With HSE06, we obtain for zinc diphosphate in C2/c, monoclinic a volume of the conventional unit cell of 502.5 Å³ and a number of atoms in the cell of 44.
Calculations on 1T-titanium(IV) sulfide with r2SCAN+rVV10 yield a volume of the conventional unit cell of 57.78 Å³, a number of atoms in the cell of 3 and a volume per atom of 19.26 Å³.
Calculations on LiY2RuO6 in P2_1/c, monoclinic with MACE-MPA-0 (machine-learned potential) yield a volume of the conventional unit cell of 231.1 Å³ and a number of formula units Z of 2.
Calculations on La2Pt6Zn in P-3m1, trigonal with PBEsol yield a unit cell volume of 166.8 Å³ and a number of atoms in the cell of 9.
With HSE06, we obtain for Na2UF8 in I4/mmm, tetragonal a unit cell volume (22 atoms) of 330.0 Å³.
Calculations on C15 ZrFe2 in Fd-3m with revTPSS yield a volume of the conventional unit cell (24 atoms) of 336.2 Å³.
With PBEsol, we obtain for Mg2Cu3As in R-3m a unit cell volume (hexagonal axes) of 263.8 Å³ and a number of formula units Z of 3.
Calculations on MgZn2Ge3As6 in C2, monoclinic with SevenNet-0 (machine-learned potential) yield a unit-cell volume of 581.7 Å³, a number of formula units Z of 2 and a volume per atom of 24.24 Å³.
Calculations on α-gallia with r2SCAN+D4 yield a cell volume V (hexagonal axes) of 286.9 Å³ and a number of formula units Z of 6.
Calculations on Al2Ga6PAs7 in Cm with revPBE yield a unit cell volume of 767.4 Å³ and a number of formula units Z of 2.
Calculations on GaCr2VO6 in C2/c, monoclinic with HSE06 yield a unit cell volume of 780.0 Å³ and a number of formula units Z of 8.
Calculations on hcp titanium with PBE yield a conventional cell volume (2 atoms) of 34.81 Å³ and a volume per atom of 17.41 Å³.